Simulation summary

At the SevenNet-0 (machine-learned potential) level, trigonal ZnPtF6 in No. 163 shows a unit cell volume of 206.5 Å³ and a number of formula units Z of 2.